Task: estimate the DFT (r2SCAN) result for Ca2Au (Cmce) (-0.5% uniaxial strain along [100]).
Answer: electronic DOS in a window of about ±0.2 eV centered on the Fermi energy 0.745 states/eV per atom